With Stillinger-Weber (force field), we obtain for Cd4SSe3 in #215 a volume of the unit cell of 215.6 Å³ and a number of atoms in the cell of 8.

With r²SCAN+rVV10, we obtain for C6H10Cl4N4Sn in #2 a volume of the unit cell of 330.0 Å³ and a number of formula units Z of 1.

With PBE0, we obtain for L12 TaRh3 in #221 a unit cell volume (4 atoms) of 57.08 Å³.

Calculations on cubic bismuth ferrite with DFT-PBEsol yield a volume of the conventional unit cell of 55.39 Å³ and a number of atoms in the cell of 5.